DFT results

Crystal  Symmetry  Method  Resistivity times mean free path along worst axis [×10⁻¹⁶ Ω m²]
tetragonal AlZr  P4/mmm  DFT-r2SCAN  13.3
monoclinic BiAuAs2  C2/m  DFT-r2SCAN  19.1
tetragonal NbTa4Ge3  I4/mcm  DFT-r2SCAN  30.3
orthorhombic Bi  Cmmm  r2SCAN+rVV10  19.1
tetragonal PtMoV2  P4/mmm  DFT-r2SCAN  18.7
orthorhombic ordered Cs0.5Na0.5Sb  Pnma  r2SCAN+rVV10  334
MnRhAs6  C2/m  DFT-r2SCAN  41.1
monoclinic ZnCu5  C2/m  DFT-r2SCAN  7.84